DFT results

Within DFT-r2SCAN, alpha-ZrSi in Pnma (at 300 K) is found to have a median mean free path Λ of thermal energy carriers of 120 nm, a v_median of heat-carrying phonons of 3.9 km s⁻¹ and a median phonon lifetime (heat-carrying modes) of 27 ps.
Within r²SCAN+rVV10, C14H15N3 in Cc is found to have a distance to the convex hull of 158 meV atom⁻¹, a cohesive energy of 4.96 eV per atom and a ρ of 1.32 g cm⁻³.
Within DFT-PBEsol, BaLaZn2Sn2 in P-3m1 is found to have a lowest ω_opt(Γ) (< 0 if imaginary) of 64.56 1/cm, a phonon contribution to the basal-plane electrical resistivity at room temperature of 66.79 μΩ cm, a phonon resistivity ρph parallel to c at room temperature of 914.4 μΩ cm, an electron-phonon coupling constant λ of 0.423 and a conduction-electron mean free path at room temperature of 3.717 nm.
Within r²SCAN and r²SCAN+rVV10, Tl3TaSe4 in I-43m is found to have a largest linear electro-optic coefficient of 0.40 pm/V, a max. electro-optic FOM (n³r) of 7.74 pm/V, a highest n³r normalized by the relative permittivity in the field direction of 0.44 pm/V and a RI of 2.69.
Within DFT-r2SCAN, ScRuPtAl in F-43m is found to have an Im ε_inter at ħω = 0.5 eV of 62, an Im ε_inter at ħω = 0.75 eV of 53, an Im ε_inter at ħω = 1 eV of 44, an Im ε_inter at ħω = 1.25 eV of 36, an Im ε_inter at ħω = 1.5 eV of 28 and an Im ε_inter at ħω = 2 eV of 15.
YScTe4 in C2/c was studied in PET-MAD-S 1.6 (machine-learned potential), where its average volume per atom equals 32 Å3/atom.
Within r²SCAN+rVV10, wurtzite-derived Mg2SbN3 in Cmc2_1 is found to have a shear modulus of 64 GPa and a Young's modulus of 164 GPa.
CaIn2S4 in Cccm was studied in DFT-r2SCAN, where its per-axis rms displacement of Ca atoms from equilibrium at 0 K equals 0.061 Å, its per-axis rms displacement of In atoms from equilibrium at 0 K equals 0.043 Å and its per-axis rms displacement of S atoms from equilibrium at 0 K equals 0.055 Å.